formula & symmetry & theory & remark & result \\
\hline
Gd2LiMnO6 & P2_1/c, monoclinic & PBE & - & total magnetic moment per formula unit 16.0 μB \\
Mn3Al3Si2N8 & P3m1 & r2SCAN & - & magnetic moment 0.00 μB/formula unit \\
CoRu & R-3m, rhombohedral & PBEsol & not the ground state; doubtful & net moment 0.96 μB per formula unit \\
Co4GeSi3V2 & Amm2, orthorhombic & LDA & - & total magnetic moment 0.00 μB/formula unit \\
dimagnesium plumbide & Pnma, orthorhombic & r2SCAN & - & magnetic moment 0.00 μB/formula unit \\
B3OsRu2Zr3 & Pmma, orthorhombic & r2SCAN & - & total magnetic moment 0.00 μB/formula unit \\
C3Cr2Hf2 & C2/m, monoclinic & r2SCAN & - & magnetic moment 0.00 μB per formula unit \\
C2GdW & Pnma, orthorhombic & PBE+U & - & net moment 0.00 μB per formula unit \\
Al2As4GaTi & P-4m2, tetragonal & rVV10 & another spin order may be lower & net moment 0.99 μB per formula unit \\
GdAg12Cd11Ga12AsTe35 & Cm & r2SCAN+rVV10 & the magnetic order is undecided & total spin moment per formula unit 7.00 μB \\
Mg7Nb18O36 & Pm, monoclinic & PBEsol & - & net moment 0.00 μB/formula unit \\
PPd4Sb & Cmc2_1, orthorhombic & r2SCAN & - & magnetic moment per formula unit 0.00 μB \\
TiZn3Ga2 & P4/nmm & r2SCAN & - & magnetic moment per formula unit 0.00 μB \\
CaCoO8S2 & C2/m, monoclinic & MGGAC & other calculations of this phase find no net moment & magnetic moment 2.99 μB per formula unit \\
Co5Ir3 & Pmm2, orthorhombic & r2SCAN & another spin order may be lower & total spin moment per formula unit 10.45 μB \\
Sr2YBiO6 & Pn-3 & r2SCANh & - & total magnetic moment 0.00 μB/formula unit \\
MnZnSe2 & P3m1 & BLYP & other calculations of this phase find no net moment & total magnetic moment 5.0 μB per formula unit \\
AgFePd2 & R3m, rhombohedral & r2SCAN & - & magnetic moment per formula unit 3.7 μB \\
Sr2Pt & R-3m & r2SCAN+rVV10 & - & net moment 0.00 μB/formula unit \\
AlFeGaN4Sc & Cm, monoclinic & r2SCAN & - & net magnetic moment 0.00 μB/formula unit \\
B3N3Na2S & P321, trigonal & r2SCAN+rVV10 & - & magnetic moment 0.00 μB/formula unit \\
AgCoCu & P2/m, monoclinic & SOGGA11 & another spin order may be lower & total spin moment 1.56 μB/formula unit \\
AgAuP2Sr2 & Pmma, orthorhombic & r2SCAN & - & total spin moment 0.00 μB/formula unit \\
aluminum fluoride oxide & P-3, trigonal & HSE06+D3 & - & magnetic moment 0.00 μB/formula unit \\